Q: What does r²SCAN give for VMo2N3 (R32)?
A: The conventional cell volume (hexagonal axes) is 172.9 Å³, the number of formula units Z is 3 and the volume per atom is 9.605 Å³.

Q: What does GGA-PBEsol give for Mg₂B (#164)?
A: The cell volume V is 94.45 Å³ and the number of atoms in the cell is 6.

Task: estimate the GGA-PBEsol result for Au₃Cu (#139).
Answer: unit cell volume (Z = 2) 125.8 Å³

Q: What does PET-OMAD-S (machine-learned potential) give for LiMg₂ (#164)?
A: The volume of the conventional unit cell (Z = 2) is 129.9 Å³.

Q: What does r2SCAN+rVV10 give for Li11MgFe12Se12S12 (C2)?
A: The unit-cell volume (96 atoms) is 2024 Å³.

Task: estimate the GGA-PBEsol result for LaAl₂Ge₂ (#164).
Answer: conventional cell volume 109.9 Å³, number of formula units Z 1 and volume per atom 21.99 Å³

Task: estimate the PET-MAD-S 1.6 (machine-learned potential) result for Ga₃Al₂As₅ (#119).
Answer: unit cell volume (20 atoms) 457.3 Å³

Q: What does rigid-ion Morse (force field) give for ilmenite-type MgGeO3 (R-3)?
A: The conventional cell volume (hexagonal axes) is 297.8 Å³ and the number of atoms in the cell is 30.

Q: What does GGA-PBEsol give for zinc telluride (#62)?
A: The unit cell volume (8 atoms) is 234.5 Å³.

Q: What does GGA-PBEsol give for Cs₄BeP₂ (#166)?
A: The conventional cell volume (hexagonal axes, 21 atoms) is 813.6 Å³ and the volume per atom is 38.74 Å³.

Task: estimate the r²SCAN result for HgInF₅ (#63).
Answer: cell volume 404.1 Å³ and number of atoms in the cell 28

Q: What does r²SCAN give for ScHf₃Si₄ (#6)?
A: The unit cell volume (8 atoms) is 136.9 Å³ and the volume per atom is 17.11 Å³.

Q: What does r²SCAN give for Ba2HoTaO6 (Fm-3m)?
A: The unit cell volume is 600.4 Å³ and the number of formula units Z is 4.

Task: estimate the SevenNet-0+D3(BJ) (machine-learned potential) result for ScCu2GaO4 (C2/m).
Answer: cell volume (16 atoms) 191.5 Å³ and volume per atom 11.97 Å³

Q: What does GGA-PBEsol give for Sr₂FeCuP₂ (#187) (remark: not the ground state)?
A: The cell volume V (Z = 1) is 120.1 Å³.

Q: What does r²SCAN give for WAs2O7 (P1)?
A: The unit cell volume (40 atoms) is 570.8 Å³.

Q: What does MACE-MPA-0 (machine-learned potential) give for HfCrTiN₃ (#156) (remark: not the ground state)?
A: The volume of the unit cell is 58.66 Å³ and the number of atoms in the cell is 6.

Q: What does WC give for KAlH₂ (#63)?
A: The conventional cell volume is 301.5 Å³, the number of formula units Z is 4 and the volume per atom is 18.84 Å³.

Q: What does PET-OMAD-S+D3(BJ) (machine-learned potential) give for fluorosulfonyl azide (#9)?
A: The unit-cell volume (Z = 4) is 404.3 Å³ and the volume per atom is 14.44 Å³.

Q: What does LDA give for nevskite (BiSe) (P-3m1)?
A: The unit cell volume is 337.6 Å³, the number of atoms in the cell is 12 and the volume per atom is 28.13 Å³.

Q: What does r2SCAN+rVV10 give for Sn(BF4)2 (C2/m)?
A: The cell volume (Z = 2) is 255.4 Å³ and the volume per atom is 11.61 Å³.

Q: What does r²SCAN give for RbHf₂Zr₃N₆ (#187)?
A: The volume of the conventional unit cell (12 atoms) is 158.6 Å³.

Task: estimate the GGA-PBEsol result for PdAg₇ (#25).
Answer: unit cell volume (8 atoms) 131.0 Å³ and volume per atom 16.38 Å³

Task: estimate the r2SCAN+rVV10 result for GeV2O7 (P21/c).
Answer: cell volume V (40 atoms) 390.0 Å³ and volume per atom 9.750 Å³